{"compound": "Ta3GaC", "space_group": "Cmcm", "method": "r2SCAN", "permittivity at 633 nm (ε1)": 2.6, "permittivity at 633 nm (ε2)": 23}
{"compound": "Hf3TiIn", "space_group": "Imm2, orthorhombic", "method": "r2SCAN", "longest distance from In to its first shell of neighbours [Å]": 3.292}
{"compound": "Sr2NiPd4Sb3", "space_group": "P-4m2, tetragonal", "method": "r2SCAN", "states at the Fermi level [per eV per atom]": 0.51}
{"compound": "kyanite-type Al2GeO5", "space_group": "P-1", "system": "O vacancy, site 2i at 0.25 0.51 0.73", "method": "DD-RSH-CAM", "remark": "further charges may be stable", "transition level above valence band (+2/0) [eV]": 4.19, "transition level below conduction band (+2/0) [eV]": 3.93}
{"compound": "MgHf2Ir3", "space_group": "P4/mmm", "method": "PBEsol", "resistivity times mean free path, ρλ (along c) [10⁻¹⁶ Ω m²]": 6.679}
{"compound": "MnAu2(CN)8·8H2O", "space_group": "P-1, triclinic", "method": "r2SCAN+rVV10", "energy above hull [meV/atom]": 299, "cohesive energy [eV/atom]": 4.37, "density [g/cm³]": 2.57, "formation energy with spin-orbit coupling [eV/atom]": -0.395}
{"compound": "Sc5Ge2Te2", "space_group": "Cmce", "method": "r2SCAN", "net moment [μB/atom]": 0.23}
{"compound": "Sr(BF4)2", "space_group": "C2/m, monoclinic", "method": "r2SCAN", "mean Bader charge (Sr) [e]": 1.81, "mean Bader charge (B) [e]": 2.52, "mean Bader charge (F) [e]": -0.86}
{"compound": "Ag5F", "space_group": "Cm, monoclinic", "method": "r2SCAN", "interband ε2 (0.5 eV)": 25, "interband ε2 (0.75 eV)": 39, "interband ε2 (1 eV)": 21, "interband ε2 (1.25 eV)": 12, "interband ε2 (1.5 eV)": 9.1, "interband ε2 (2 eV)": 5.0}
{"compound": "L21 Cu2ZnAl", "space_group": "Fm-3m", "method": "r2SCAN", "plasma frequency [eV]": 8.51, "rms Fermi velocity [×10⁵ m/s]": 14.2, "resistivity times mean free path [×10⁻¹⁶ Ω m²]": 9.66}
{"compound": "Cs2Bi6O3S6Cl2", "space_group": "C2/m, monoclinic", "method": "r2SCAN+rVV10", "net moment [μB/atom]": 0.00}
{"compound": "NaLiThF6", "space_group": "P4_2nm, tetragonal", "method": "HSE06", "computed band gap [eV]": 8.90}